Calculated properties

We ran r²SCAN+rVV10 on NiCu4P2 [P63cm] and found that its volume of the unit cell is 493.9 Å³ and its number of atoms in the cell is 42.

When monoclinic Ti8CO3 [C2/m] is calculated with r2SCAN meta-GGA, the volume of the unit cell is 296.2 Å³, the number of atoms in the cell is 24 and the volume per atom is 12.34 Å³.

We ran r2SCAN meta-GGA on rhombohedral GaNi6Ca2C [R-3m] and found that its volume of the unit cell (hexagonal axes, 30 atoms) is 421.7 Å³.

When wurtzite magnesium telluride [P63mc] is calculated with HSEsol, the volume of the unit cell (4 atoms) is 132.5 Å³ and the volume per atom is 33.12 Å³.